formula, symmetry, functional, E_coh (DMC) [eV per atom]
Cs5AsS4F2, No. 38, diffusion Monte Carlo on cohesion (with LDA's fixed nodes), 3.29